r²SCAN gives the Pd-Ag-Zn compound Pd4AgZn15 (P4/mmm, no. 123) a ⟨q_Bader⟩(Pd) of -0.65 e, a ⟨q_Bader⟩(Ag) of -0.38 e and a ⟨q_Bader⟩(Zn) of 0.20 e. r²SCAN predicts that the Tm-Ni-Ga compound TmNiGa4 (Cmcm, no. 63) has a ⟨q_Bader⟩(Tm) of 1.56 e, a ⟨q_Bader⟩(Ni) of -0.77 e and a ⟨q_Bader⟩(Ga) of -0.20 e. r²SCAN predicts that the Y-Au-Zn compound Y2AuZn (P4/mmm, no. 123) has a ⟨q_Bader⟩(Y) of 1.62 e, a ⟨q_Bader⟩(Au) of -2.01 e and a ⟨q_Bader⟩(Zn) of -1.24 e. r²SCAN predicts that YMg3Co (P21/m) has a ⟨q_Bader⟩(Y) of 1.34 e, a ⟨q_Bader⟩(Mg) of 0.76 e and a ⟨q_Bader⟩(Co) of -3.62 e. r²SCAN gives Ba2Zn(P3O9)2(O2)5 (C2/c) a ⟨q_Bader⟩(Ba) of 1.73 e, a ⟨q_Bader⟩(Zn) of 1.41 e, a ⟨q_Bader⟩(P) of 3.86 e and a ⟨q_Bader⟩(O) of -1.00 e. r²SCAN gives the Mg-Au-Sn compound Mg5Au4Sn (P4/mmm, no. 123) a ⟨q_Bader⟩(Mg) of 1.60 e, a ⟨q_Bader⟩(Au) of -1.72 e and a ⟨q_Bader⟩(Sn) of -1.13 e. r²SCAN+rVV10 predicts that SrYAlSe4 (strontium yttrium aluminum selenide) (P21/m, no. 11) has a ⟨q_Bader⟩(Sr) of 1.56 e, a ⟨q_Bader⟩(Y) of 1.99 e, a ⟨q_Bader⟩(Al) of 2.25 e and a ⟨q_Bader⟩(Se) of -1.45 e. r²SCAN+rVV10 predicts that La8Bi5Sb (lanthanum bismuth antimonide) (I-4, no. 82) has a ⟨q_Bader⟩(La) of 1.28 e, a ⟨q_Bader⟩(Bi) of -1.69 e and a ⟨q_Bader⟩(Sb) of -1.80 e. r²SCAN gives Ca4LaS5 (calcium lanthanum sulfide) (I4/mmm, no. 139) a ⟨q_Bader⟩(Ca) of 1.51 e, a ⟨q_Bader⟩(La) of 1.65 e and a ⟨q_Bader⟩(S) of -1.54 e. r²SCAN predicts that AgMgIrF6 (silver magnesium iridium fluoride) (P-31c, no. 163) has a ⟨q_Bader⟩(Ag) of 0.85 e, a ⟨q_Bader⟩(Mg) of 1.79 e, a ⟨q_Bader⟩(Ir) of 1.70 e and a ⟨q_Bader⟩(F) of -0.72 e. r²SCAN gives UNi2Ru (P4/mmm) a ⟨q_Bader⟩(U) of 1.15 e, a ⟨q_Bader⟩(Ni) of -0.30 e and a ⟨q_Bader⟩(Ru) of -0.54 e. r²SCAN+rVV10 gives Tl2HfCl2F4 (C2/m, no. 12) a ⟨q_Bader⟩(Tl) of 0.85 e, a ⟨q_Bader⟩(Hf) of 2.78 e, a ⟨q_Bader⟩(Cl) of -0.69 e and a ⟨q_Bader⟩(F) of -0.77 e. r²SCAN predicts that KY2Ti2O5S2 (P4/mmm, no. 123) has a ⟨q_Bader⟩(K) of 0.82 e, a ⟨q_Bader⟩(Y) of 2.14 e, a ⟨q_Bader⟩(Ti) of 2.17 e, a ⟨q_Bader⟩(O) of -1.31 e and a ⟨q_Bader⟩(S) of -1.46 e. r²SCAN+rVV10 predicts that K3Ce2USe6 (potassium cerium uranium selenide) (C2/m, no. 12) has a ⟨q_Bader⟩(K) of 0.80 e, a ⟨q_Bader⟩(Ce) of 1.80 e, a ⟨q_Bader⟩(U) of 1.86 e and a ⟨q_Bader⟩(Se) of -1.31 e. r²SCAN+rVV10 predicts that FrAlTe2 (C2/c) has a ⟨q_Bader⟩(Fr) of 0.80 e, a ⟨q_Bader⟩(Al) of 2.01 e and a ⟨q_Bader⟩(Te) of -1.41 e. r²SCAN gives the Sc-In-Al compound Sc2InAl (P4/mmm, no. 123) a ⟨q_Bader⟩(Sc) of 1.25 e, a ⟨q_Bader⟩(In) of -1.17 e and a ⟨q_Bader⟩(Al) of -1.34 e. r²SCAN+U gives Cs2NiPuO6 (cesium nickel plutonium oxide) (P-3m1, no. 164) a ⟨q_Bader⟩(Cs) of 0.90 e, a ⟨q_Bader⟩(Ni) of 1.32 e, a ⟨q_Bader⟩(Pu) of 2.68 e and a ⟨q_Bader⟩(O) of -0.97 e. r²SCAN+rVV10 gives (N2H6)(HPO3F)2 (C2/c, no. 15) a ⟨q_Bader⟩(N) of -0.85 e, a ⟨q_Bader⟩(H) of 0.58 e, a ⟨q_Bader⟩(P) of 3.90 e, a ⟨q_Bader⟩(O) of -1.51 e and a ⟨q_Bader⟩(F) of -0.84 e. r²SCAN predicts that Mn2Pd5Si (manganese palladium silicide) (Pbam, no. 55) has a ⟨q_Bader⟩(Mn) of 0.95 e, a ⟨q_Bader⟩(Pd) of -0.51 e and a ⟨q_Bader⟩(Si) of 0.66 e. r²SCAN+rVV10 gives CsTl2SF (P21/m, no. 11) a ⟨q_Bader⟩(Cs) of 0.84 e, a ⟨q_Bader⟩(Tl) of 0.50 e, a ⟨q_Bader⟩(S) of -1.02 e and a ⟨q_Bader⟩(F) of -0.83 e. r²SCAN gives LaCuGe (P63/mmc) a ⟨q_Bader⟩(La) of 1.56 e, a ⟨q_Bader⟩(Cu) of -0.39 e and a ⟨q_Bader⟩(Ge) of -1.17 e. r²SCAN gives the Nb-Mo-Al compound Nb6Mo5Al (Immm, no. 71) a ⟨q_Bader⟩(Nb) of 0.54 e, a ⟨q_Bader⟩(Mo) of -0.64 e and a ⟨q_Bader⟩(Al) of -0.02 e. r²SCAN gives CrSi2-type niobium digermanide a ⟨q_Bader⟩(Nb) of 0.97 e and a ⟨q_Bader⟩(Ge) of -0.48 e. r²SCAN gives the Au-Ga-Sn compound Au7Ga3Sn (C2/m, no. 12) a ⟨q_Bader⟩(Au) of -0.41 e, a ⟨q_Bader⟩(Ga) of 0.72 e and a ⟨q_Bader⟩(Sn) of 0.73 e.